1. tetragonal Cu₂InGaSe₄ (space group No. 82), under uniaxial strain of +1% in the [110] direction: SevenNet-0 (machine-learned potential) minimum optical phonon frequency ω_min at the Γ point (imaginary modes negative) 49.18 cm-1
2. W3Co2Al3 (space group P-62m): EAM (force field) average volume per atom 16.0 Å3/atom
3. orthorhombic Mo₅CoRh₆ (space group No. 71): r2SCAN + SOC MAE per unit volume 0.12 MJ/m³, magneto-crystalline anisotropy energy E_MCA 0.13 meV per magnetic atom, spin contribution to the magnetization 0.13 T
4. cubic ordered Ga₀.₇₅Al₀.₂₅P (space group No. 215): r²SCAN max. EO coefficient r_ij 1.47 pm/V, maximum electro-optic figure of merit n³r 38.6 pm/V, highest n³r normalized by the relative permittivity in the field direction 3.53 pm/V, optical refractive index 2.973
5. tetragonal Mn₂NbGa (space group No. 123): r²SCAN ω_p 2.86 eV, v_F,rms 2.81 ×10⁵ m/s, resistivity–mean free path product (ρλ) 18.7 ×10⁻¹⁶ Ω m², smallest principal plasma frequency 1.53 eV, largest principal plasma frequency 3.33 eV, ρλ product along the best axis 14.0 ×10⁻¹⁶ Ω m²
6. monoclinic CaCrGe₂O₆ (space group No. 14): r2SCAN+U shifted to the HSE06 gap n(0) 1.87, high-frequency dielectric constant ε_∞ 3.50, 589 nm refractive index 1.94, birefringence in the long-wavelength limit 0.033, Δn at 589 nm 0.072, threshold energy for direct absorption of 1 per micrometer 2.47 eV
7. cubic RhPtGe (space group No. 216), neutral Pt vacancy, vs. pure elements, 24 atoms/cell: HSE (remark: doubtful: it includes the strain energy of another functional's geometry) energy of formation 2.00 eV
8. monoclinic BaPaPN₄ (space group No. 11): r²SCAN average Bader charge of Ba 1.54 e, average Bader charge of Pa 2.65 e, average Bader charge of P 3.48 e, average Bader charge of N -1.92 e
9. triclinic ZrS₂I₂ (space group No. 2), two-dimensional structure, number of layers: 2: PET-OMAD-S+D3(BJ) (machine-learned potential) cleaving energy 0.45 J m⁻²
10. rhombohedral CoAl₂Cr₃S₈ (space group No. 160): r²SCAN maximum phonon frequency 448 cm-1, highest Γ-point LO phonon wavenumber 444 cm-1, ⟨ω_ph⟩ 263 cm-1, Debye temperature from the mean phonon frequency 505 K, maximum phonon gap width Δω_max 17 cm-1, ZPE 49.0 meV atom⁻¹
11. monoclinic K₄P₂O₆·4H₂O (space group No. 9): r²SCAN effective mass of electrons 0.73 m0
12. SnGe3 (space group P-4m2): HSE (remark: doubtful: it includes the strain energy of another functional's geometry) formation energy 0.05 eV atom⁻¹
13. TiO2-II (space group Pbcn): r²SCAN longest Ti bond length in the first coordination shell 2.096 Å
14. monoclinic Rb₂CaCd₂Te₄ (space group No. 12): r2SCAN+rVV10 distance to the convex hull 0.0 meV atom⁻¹, cohesive energy 2.97 eV atom⁻¹, mass per unit volume 4.90 g cm⁻³, ΔH_f (incl. SOC) -1.128 eV atom⁻¹
15. rhombohedral Y₂CoZn₁₆ (space group No. 160): r²SCAN compression modulus 96 GPa
16. rhombohedral HgNiF₆ (space group No. 148): r2SCAN+U compression modulus 38 GPa